DFT results

Formula & Symmetry & Method & Remark & Total magnetic moment per formula unit [μB] \\
\hline
LiBiCr2O8 & No. 5 & r2SCAN+rVV10 & - & 0.00 \\
Pt7Ni4 & P-1 & r2SCAN & - & 6.03 \\
RbTcN2 & Fd-3m & r2SCAN & - & 0.00 \\
Ru4FeIr4 & No. 139 & HSE06 & - & 1.92 \\
Na4Hf3F15 & No. 148 & r2SCAN & the magnetic order is undecided & 1.00 \\
Fe2CoMnNi4 & Pmmm & PBEsol & another spin order may be lower & 13.05 \\
Li3Cu2SbO6 & Fddd & r2SCAN & - & 0.00 \\
Cu24PaAs7S32 & No. 111 & r2SCANh & - & 0.00 \\
Cs2SnAs2 & No. 72 & r2SCAN+rVV10 & - & 0.00 \\
MgV3O7 & No. 8 & r2SCAN+U & - & 0.00 \\
RbCrSnS4 & No. 6 & r2SCAN+rVV10 & - & 0.00 \\
Ta4Rh9Pt7 & Pmm2 & r2SCAN & - & 0.00 \\
FeCo3Al4 & P4/mmm & PBEsol & - & 0.26 \\
CaScMg7Sn & No. 129 & r2SCAN & - & 0.95 \\
Ta3O4N & No. 165 & r2SCAN & - & 0.00 \\
CaFe6Ga6 & No. 71 & r2SCAN & the magnetic order is undecided & 0.00 \\
SrAgTeF & P4/nmm & r2SCAN+rVV10 & - & 0.00 \\
Y(OH)F2·H2O & No. 62 & r2SCAN+rVV10 & - & 0.00 \\
Sr2TiRuO6 & No. 87 & r2SCAN & - & 2.0 \\
GdPt5 & No. 216 & PBE & - & 0.00 \\
Sc4HfTaCo6 & No. 139 & HSE06 & another spin order may be lower & 3.26 \\
Au3IrOF4 & No. 65 & r2SCAN & - & 0.00 \\
V2MoO5 & No. 15 & HSE06 & - & 0.00 \\
KNiF4 & P-62m & r2SCAN+U & - & 0.00 \\
Sc2Fe3Si5 & No. 72 & r2SCAN & - & 0.00 \\
Ba4GdPt3O12 & C2/m & r2SCAN & - & 6.01 \\
Hf4Fe3Rh & No. 47 & r2SCAN & other calculations of this phase find no net moment & 1.25 \\
La2Se2S & Pnma & r2SCAN+rVV10 & - & 0.00 \\
NiCoMnSe3 & No. 9 & r2SCAN & - & 0.00 \\
Tl2AgGdI6 & No. 147 & r2SCAN+rVV10 & - & 7.0 \\
RhPd3 & I4/mmm & r2SCAN & - & 2.61 \\
Y2Co2SnSiC & No. 8 & r2SCAN & - & 0.00 \\